First-principles data

[GFN1-xTB (tight binding)] niobium (Nb): unit cell volume (2 atoms) = 38.10 Å³